DFT (PBE) predicts that Cs2TeI6 (Fm-3m) has a volume of the conventional unit cell of 1769 Å³ and a number of formula units Z of 4.
DFT (r2SCAN) gives Sr2Zn3Ga5 (Ibam) a unit cell volume (40 atoms) of 809.6 Å³.
r2SCAN0 predicts that Nb<sub>2</sub>Mn<sub>4</sub>O<sub>9</sub> (P-3c1) has a unit cell volume of 345.9 Å³, a number of formula units Z of 2 and a volume per atom of 11.53 Å³.
PET-OMat-S (machine-learned potential) gives Al<sub>4</sub>Ni<sub>3</sub>Pt (R3) a volume of the conventional unit cell (hexagonal axes, Z = 3) of 312.2 Å³.
PET-OMAD-S (machine-learned potential) predicts that Pd8Ag (I4/mmm) has a cell volume (18 atoms) of 265.1 Å³.
MACE-MPA-0 (machine-learned potential) gives OsCaSr<sub>2</sub>O<sub>6</sub> (Fm-3m) a unit-cell volume (Z = 4) of 574.5 Å³.
PET-OMat-S (machine-learned potential) gives Zn<sub>2</sub>Ru<sub>4</sub>ZrGe (P4/mmm) a unit-cell volume of 117.4 Å³, a number of atoms in the cell of 8 and a volume per atom of 14.67 Å³.
DFT (r2SCAN) predicts that face-centered cubic silver has a unit cell volume (4 atoms) of 69.25 Å³.
hybrid DFT (HSE06) gives NpN (Fm-3m) (remark: doubtful) a unit cell volume of 120.1 Å³, a number of atoms in the cell of 8 and a volume per atom of 15.01 Å³.
DFT (PBEsol) predicts that CsRbCa2Bi2 (P4mm) has a cell volume V of 256.8 Å³, a number of formula units Z of 1 and a volume per atom of 42.79 Å³.
PBE+D3(BJ) predicts that MoSSe (P3m1) has a conventional cell volume of 221.2 Å³ and a number of atoms in the cell of 12.
r2SCAN+D3(BJ) predicts that O (Cmme) has a unit cell volume of 94.33 Å³, a number of atoms in the cell of 8 and a volume per atom of 11.79 Å³.
DFT (r2SCAN) predicts that Ba2OTe (P4/nmm) has a unit-cell volume of 258.5 Å³, a number of formula units Z of 2 and a volume per atom of 32.31 Å³.
DFT (PBEsol) predicts that Co<sub>6</sub>Fe<sub>4</sub>MnGe (Imm2) has a unit-cell volume of 267.7 Å³ and a number of atoms in the cell of 24.
PET-OMAD-S (machine-learned potential) predicts that TiWGe<sub>2</sub> (P-6m2) has a unit-cell volume of 62.60 Å³ and a number of atoms in the cell of 4.
PBE+U predicts that orthorhombic Ag2CoInF7 (Imma) has a unit cell volume of 664.0 Å³, a number of atoms in the cell of 44 and a volume per atom of 15.09 Å³.